First-principles data

GeTe2 (germanium ditelluride) (Fdd2), -3% biaxial strain parallel to (001) by r2SCAN meta-GGA -> volume 37.3 Å^3/atom
CoNi (Pnma) by r2SCAN meta-GGA -> average interband ε₂ between 800 and 2500 nm 37
amorphous Ta0.48Ti0.27La0.25O2.12 by r2SCAN+rVV10 (remark: a learned potential made the glass) -> density ρ 6.59 g/cm^3
AgCuInF6 (C2/c) by r2SCAN meta-GGA -> ratio of bulk to shear moduli (K/G) 3.18, longitudinal acoustic velocity 3.50 km/s, speed of sound (transverse waves) 1.65 km/s, average sound speed v_avg 1.85 km/s, Debye characteristic temperature 225 K, lower limit of lattice thermal conductivity 0.63 W/m-K